Calculated properties

r²SCAN predicts that Na$_2$RaSn (Pmmn) has a localized surface plasmon resonance quality factor −ε$_1$/ε$_2$ at 633 nm of 0.01, an absorptance averaged over the solar spectrum in the opaque limit of 51 %, a fraction of daylight transmitted by a 10-nm-thick film of 29 %, a width of the hyperbolic frequency range of 0.00 eV and a mean imaginary part of the interband dielectric function from 800 to 2500 nm of 10.